Computed values

Formula  Space group  Method  Remark  Result
BiLa3S6  R-3  r2SCAN+rVV10  -  heat capacity Cv at 50 K 80 J/(mol K); heat capacity Cv at 100 K 160 J/(mol K); heat capacity Cv at 200 K 218 J/(mol K); heat capacity Cv at 298 K 234 J/(mol K); heat capacity Cv at 600 K 246 J/(mol K); heat capacity Cv at 1000 K 248 J/(mol K)
CoTi4Ge  P4/mcc  r²SCAN  -  E above hull 105 meV/atom; energy of cohesion 4.92 eV per atom; N(EF) 1.23 per eV per atom; unenhanced Sommerfeld coefficient γ 17.46 mJ/(mol K²); volumetric mass density 5.73 g/cc
BeCoHf  Pnma  r2SCAN, harmonic, at constant volume  -  molar heat capacity at constant volume at 298 K (harmonic, r²SCAN) 63.6 J/(mol K)
melt-quenched amorphous MgSiBAlON (15 at.% Mg, 12.8 at.% Si, 11.5 at.% B, 3.4 at.% Al, 45.8 at.% O and 11.5 at.% N)  -  r2SCAN+rVV10  a learned potential made the glass  lattice vibrational entropy at room temperature 1.64 k_B per atom; zero-point energy (ZPE) 102 meV/atom
BiY4As2Se  P2/m  r2SCAN+rVV10  -  E above hull 36 meV/atom; energy of cohesion 5.32 eV per atom; N(EF) 0.24 per eV per atom; unenhanced Sommerfeld coefficient γ 4.56 mJ/(mol K²); volumetric mass density 6.36 g/cc; SOC-corrected formation energy -1.724 eV per atom
InZnPt2Ba  I-4m2  r²SCAN  -  E above hull 58 meV/atom; energy of cohesion 4.19 eV per atom; N(EF) 0.46 per eV per atom; unenhanced Sommerfeld coefficient γ 5.40 mJ/(mol K²); volumetric mass density 10.38 g/cc; SOC-corrected formation energy -0.699 eV per atom
VTaHfO6  P42nm  r2SCAN+U  -  heat capacity Cv at 50 K 24.3 J/(mol K); heat capacity Cv at 100 K 67.5 J/(mol K); heat capacity Cv at 200 K 135.0 J/(mol K); heat capacity Cv at 298 K 171.0 J/(mol K); heat capacity Cv at 600 K 207.9 J/(mol K); heat capacity Cv at 1000 K 217.8 J/(mol K)
V4Mn2Ba3O14F2  C2/m  r2SCAN+U  -  heat capacity Cv at 50 K 108 J/(mol K); heat capacity Cv at 100 K 248 J/(mol K); heat capacity Cv at 200 K 403 J/(mol K); heat capacity Cv at 298 K 480 J/(mol K); heat capacity Cv at 600 K 572 J/(mol K); heat capacity Cv at 1000 K 605 J/(mol K)